DFT results

Tl2PtF5 (Immm) | r2SCAN | cell volume V (Z = 2): 295.2 Å³ | volume per atom: 18.45 Å³